Calculated properties

According to r2SCAN+rVV10, Rb3Al2AsSe3 (Pnma) has a unit cell volume of 1118 Å³ and a number of atoms in the cell of 36. At the PBE+D3(BJ) level, trigonal Hf2Te3Se (P3m1, No. 156) shows a unit cell volume of 165.1 Å³ and a number of formula units Z of 1.